When Ti2PdSi2 (C2/m) is calculated with r2SCAN, the nearest neighbours (Si–Si) is 2.28 Å, the nearest neighbours (Pd–Si) is 2.34 Å and the nearest neighbours (Ti–Si) is 2.59 Å.
When rhombohedral Na₂MnGeCl₆ (No. 146) is calculated with r2SCAN+U, the nearest neighbours (Mn–Cl) is 2.48 Å, the nearest neighbours (Ge–Cl) is 2.57 Å and the nearest neighbours (Na–Cl) is 2.73 Å.